Ni₂MgSi₂ (I4/mmm); PET-OMat-S (machine-learned potential); volume of the unit cell 141.8 Å³; number of formula units Z 2
ReTiS₃Se (P3m1); r2SCAN+rVV10; unit cell volume (Z = 1) 114.3 Å³
PtSeSO8 (Cm); MACE-MPA-0+D3(BJ) (machine-learned potential); cell volume V 327.7 Å³; number of atoms in the cell 22
SnO₂ (P3₁21); MACE-MPA-0+D3(BJ) (machine-learned potential); volume of the conventional unit cell (9 atoms) 142.3 Å³
CdI2-type TiTe₂; PBE+D3(BJ); unit cell volume (Z = 1) 75.37 Å³
GeAs₂Te₄ (R3m); r2SCAN+D4; unit-cell volume (hexagonal axes, 21 atoms) 597.9 Å³
CdK₆Te₄ (P6₃mc); r2SCAN+rVV10; volume of the conventional unit cell (Z = 2) 865.5 Å³
PtCs₂O₂ (Immm); r²SCAN; unit cell volume 205.5 Å³; number of atoms in the cell 10
KNbWO6 (Ima2); r2SCAN+rVV10; unit-cell volume 562.3 Å³; number of atoms in the cell 36; volume per atom 15.62 Å³
WSe₃ (P-42₁m); PBE+D3(BJ); unit cell volume (16 atoms) 536.5 Å³
GaAs (Cmc2₁); r2SCAN+D4; volume of the unit cell 179.7 Å³; number of atoms in the cell 8; volume per atom 22.46 Å³
Cd₅Pb₃S₈ (P3m1); PBEsol; unit cell volume (Z = 1) 447.2 Å³; volume per atom 27.95 Å³